At the r2SCAN+U level, Ba2V3O9 in P21 shows a vib. entropy (50 K) of 35 J/(mol K), a vib. entropy (100 K) of 99 J/(mol K), a vib. entropy (200 K) of 221 J/(mol K), a vib. entropy (298 K) of 316 J/(mol K), a vib. entropy (600 K) of 522 J/(mol K) and a vib. entropy (1000 K) of 690 J/(mol K).
At the r²SCAN level, ZnPtF6 in P-31c shows a vib. entropy (50 K) of 15.2 J/(mol K), a vib. entropy (100 K) of 52.8 J/(mol K), a vib. entropy (200 K) of 127.2 J/(mol K), a vib. entropy (298 K) of 187.2 J/(mol K), a vib. entropy (600 K) of 312.0 J/(mol K) and a vib. entropy (1000 K) of 410.4 J/(mol K).
According to r2SCAN+rVV10, Fe(C3H6O)2(SCN)2 in P-1 has a vib. entropy (50 K) of 46 J/(mol K), a vib. entropy (100 K) of 135 J/(mol K), a vib. entropy (200 K) of 284 J/(mol K), a vib. entropy (298 K) of 397 J/(mol K), a vib. entropy (600 K) of 662 J/(mol K) and a vib. entropy (1000 K) of 910 J/(mol K).
According to r²SCAN, GaAl2N3 in Cm has a vib. entropy (50 K) of 1.8 J/(mol K), a vib. entropy (100 K) of 10.2 J/(mol K), a vib. entropy (200 K) of 39.6 J/(mol K), a vib. entropy (298 K) of 71.4 J/(mol K), a vib. entropy (600 K) of 151.8 J/(mol K) and a vib. entropy (1000 K) of 222.6 J/(mol K).
At the r²SCAN level, LaC2IO6 in C2/c shows a vib. entropy (50 K) of 22 J/(mol K), a vib. entropy (100 K) of 69 J/(mol K), a vib. entropy (200 K) of 151 J/(mol K), a vib. entropy (298 K) of 211 J/(mol K), a vib. entropy (600 K) of 341 J/(mol K) and a vib. entropy (1000 K) of 454 J/(mol K).
According to r²SCAN, LaRhGe2 in Cmcm has a vib. entropy (50 K) of 18.8 J/(mol K), a vib. entropy (100 K) of 56.8 J/(mol K), a vib. entropy (200 K) of 113.6 J/(mol K), a vib. entropy (298 K) of 151.2 J/(mol K), a vib. entropy (600 K) of 219.2 J/(mol K) and a vib. entropy (1000 K) of 270.0 J/(mol K).
According to r²SCAN, orthorhombic Li3AlF6 has a vib. entropy (50 K) of 7 J/(mol K), a vib. entropy (100 K) of 35 J/(mol K), a vib. entropy (200 K) of 111 J/(mol K), a vib. entropy (298 K) of 180 J/(mol K), a vib. entropy (600 K) of 332 J/(mol K) and a vib. entropy (1000 K) of 454 J/(mol K). As measured, it has a standard entropy of 44.9 cal/(mol K) (298 K).
According to r²SCAN, K3Zn(NO3)Cl4 in Pnma has a vib. entropy (50 K) of 68 J/(mol K), a vib. entropy (100 K) of 174 J/(mol K), a vib. entropy (200 K) of 320 J/(mol K), a vib. entropy (298 K) of 416 J/(mol K), a vib. entropy (600 K) of 602 J/(mol K) and a vib. entropy (1000 K) of 748 J/(mol K).